Computed values

a film of V₂C on AlGaAs₂ (001) was studied in r2SCAN meta-GGA, where its interface energy equals 1.64 J/m².

Within r2SCAN meta-GGA, a film of V₃Pd on N-terminated diamond (110) is found to have an interface energy of 4.50 J/m².

Hf3Si2 on Si(001), with segregated Zr was studied in r2SCAN meta-GGA, where its interface energy equals 0.70 J/m².

a film of TiGe₂ on Ga₂AsSb (110) was studied in r2SCAN meta-GGA, where its interface energy equals 0.808 J/m².

a film of PtSi on Si (111), with Zr segregated at the interface was studied in r2SCAN meta-GGA, where its interface energy equals 0.42 J/m².

Within r2SCAN meta-GGA, a film of LaSi on diamond (110) is found to have an interface energy of 3.67 J/m².

a film of ScCu₂Ga on SiGe (001) was studied in r2SCAN meta-GGA, where its interface energy equals 0.46 J/m².

Within r2SCAN meta-GGA, Ti3SiC2 on O-terminated diamond(110) is found to have an interface energy of -6.10 J/m².

Within r2SCAN meta-GGA, a film of BaSi₆ on Si (001), with Hf segregated at the interface is found to have an interface energy of 0.36 J/m².

a film of WP₂ on Si (110) was studied in r2SCAN meta-GGA, where its interface energy equals 1.42 J/m².

IrTe2 on AlGaN2(0001) was studied in r2SCAN meta-GGA, where its interface energy equals 1.37 J/m².

a film of ZrN on AlGaN₂ (101̄0) was studied in r2SCAN meta-GGA, where its interface energy equals 0.41 J/m².

a film of Ti₃Au on InAs (110) was studied in r2SCAN meta-GGA, where its interface energy equals 0.00 J/m².

Within r2SCAN meta-GGA, Pd on ZnO(000-1) is found to have an interface energy of 1.38 J/m².

Within r2SCAN meta-GGA, a film of Ca₅Au₂ on Si (110) is found to have an interface energy of 0.25 J/m².

Within r2SCAN meta-GGA, a film of Pd₃B on Si (110) is found to have an interface energy of -0.62 J/m².